Compound  Theory  Remark  Result
tetragonal WSi2(001) on top of cubic PtP2(110)  r²SCAN+rVV10 with HSE06 band edges  this method failed a lab check: a barrier's change between two metals on one substrate  Ec − EF at the interface 1.00 eV; EF − Ev at the interface 0.76 eV
Pt2Ga3 deposited on AlN(10-10)  r²SCAN with HSE06 band edges  this method failed its lab check  Ec − EF at the interface 2.94 eV; EF − Ev at the interface 2.67 eV
Pm-3m Ba3SnO(100) on P42/mnm GeO2(100)  r²SCAN+rVV10 with HSE06 band edges  this method failed a lab check: a barrier's change between two metals on one substrate  Ec − EF at the interface -0.536 eV; EF − Ev at the interface 4.29 eV
a-Ba2Y2O5/4H-SiC gate stack  r²SCAN with hybrid band edges  a learned potential made the glass; this method failed a lab check: barrier for electrons  conduction-band offset ΔEc (barrier for electrons) -0.501 eV